Calculated properties

TaTi2Mg (P4/mmm) by r2SCAN meta-GGA => ρλ along the worst axis 16.0 ×10⁻¹⁶ Ω m²
BiIn5Ca6 (Cmmm) by r2SCAN meta-GGA => ρλ along the worst axis 30.9 ×10⁻¹⁶ Ω m²